At the r²SCAN+D3(BJ) level, WSnS2Se2 [R3m] shows a mean atomic volume of 21.6 A^3/atom.
According to DFT (r2SCAN), SbNSe [P2_1/c, monoclinic] has a r2SCAN Eg w/o SOC of 1.40 eV.